At the r²SCAN level, orthorhombic tungstic oxide (WO3) (#19) shows a unit-cell volume (16 atoms) of 216.3 Å³ and a volume per atom of 13.52 Å³.
According to r²SCAN, hexagonal LaNi3In2 (#191) has a cell volume (18 atoms) of 324.0 Å³.
At the revTPSS level, monoclinic Cd4Se2STe (#6) shows a unit cell volume of 237.6 Å³ and a number of formula units Z of 1.
According to DFT-LDA, rhombohedral Pb4SSeTe2 (#160) has a volume of the unit cell (hexagonal axes, 24 atoms) of 763.9 Å³.